Computed values

FeNaCs₂ClF₅ [I4mm] was studied in PBEsol (remark: another spin order may be lower), where its magnetic moment per formula unit equals 5.0 μB.
C15 Laves phase V₂Ta was studied in r2SCAN0, where its magnetic moment equals 1.55 μB per formula unit.
NiCuNaF₆ [P4₂/m] was studied in r2SCAN+U, where its magnetic moment equals 0.00 μB per formula unit.
BaCa₂As₂O₈ [C2/c] was studied in r2SCAN+rVV10, where its net magnetic moment equals 0.00 μB per formula unit.
Zr2TiO6 [P42/mnm] was studied in r2SCAN, where its magnetic moment per formula unit equals 0.00 μB.
VMnF₆ [P2₁/c] was studied in r2SCAN, where its magnetic moment equals 6.0 μB per formula unit.
Within r2SCAN+rVV10, In₃Sc₈Ca₃S₁₆ [P6₃/mmc] is found to have a magnetic moment per formula unit of 0.00 μB.
SrAgNiF6 [P21/c] was studied in r2SCAN+U, where its total magnetic moment equals 1.00 μB per formula unit.
VTi₂HfO₈ [Pm] was studied in r2SCAN (remark: another spin order may be lower), where its magnetic moment equals 1.00 μB/formula unit.
Within PBE, CuZn3Te4 [Pmn21] is found to have a net magnetic moment per formula unit of 0.00 μB.
Within r2SCAN+D4, Ag₂TeBr₆ [R3̄] is found to have a net magnetic moment of 0.00 μB/formula unit.
Ag₂Cu₃ [P4/m] was studied in r2SCAN, where its net magnetic moment equals 0.00 μB/formula unit.
FeYLiH₆ [F4̄3m] was studied in r2SCAN, where its net moment per formula unit equals 0.00 μB.
Within r2SCAN, W₂YbLiO₈ [P2/c] is found to have a net magnetic moment of 0.00 μB per formula unit.
Within PBE, Co₈GeSi₇ [Pm] (remark: doubtful; another spin order may be lower) is found to have a total magnetic moment per formula unit of 2.39 μB.
Within PBE, Mn2Au3Ni3 [P-4m2] (remark: another spin order may be lower) is found to have a total magnetic moment of 9.28 μB/formula unit.
Au₂PdO₄ [I4₁/a] was studied in r2SCAN, where its magnetic moment per formula unit equals 0.00 μB.
Within r2SCAN+U, VNbSr₄O₈ [Cmmm] is found to have a total spin moment per formula unit of 0.00 μB.
Within r2SCAN, Tc₇Zr₄Ge₆ [Im3̄m] is found to have a total magnetic moment of 0.00 μB/formula unit.
PtMnSe₄ [P2/m] was studied in SCAN+rVV10 (remark: other calculations of this phase find no net moment), where its magnetic moment per formula unit equals 3.03 μB.
CsCl-type caesium bromide was studied in r2SCAN, where its net magnetic moment equals 0.00 μB per formula unit.
Ni₃Cr [Pmmn] was studied in LDA, where its magnetic moment equals 0.01 μB per formula unit.
Within r2SCAN, Ga₂O₃ (gallia) [P6₃mc] is found to have a net moment of 0.00 μB per formula unit.
Within PBEsol, NaCl-type dysprosium monoarsenide (remark: 4f moments left out) is found to have a total spin moment of 0.00 μB/formula unit.
Within r2SCAN+rVV10, Sc2Mg3Ru [P4/mmm] is found to have a magnetic moment of 0.00 μB/formula unit.
Within PBEsol, Li7Mn4RhO12 [C2] (remark: another spin order may be lower) is found to have a total magnetic moment of 14.00 μB/formula unit.
MgNaSbO₄ [P1] was studied in r2SCAN, where its magnetic moment equals 0.00 μB/formula unit.
Within r2SCAN+rVV10, RhTe₃ [Im3̄] is found to have a total magnetic moment of 0.00 μB per formula unit.
La2MoO6 [I41/acd] was studied in r2SCAN, where its total magnetic moment equals 0.00 μB per formula unit.
K₂NiC₂₅NPF₁₀ [P1] was studied in r2SCAN+rVV10, where its net moment equals 0.00 μB per formula unit.
Within r2SCAN, Al₂ScLa [P4/mmm] is found to have a magnetic moment of 0.00 μB/formula unit.
Within r2SCAN+U, TiHfCa₂O₆ [P2₁/c] is found to have a total spin moment of 0.00 μB/formula unit.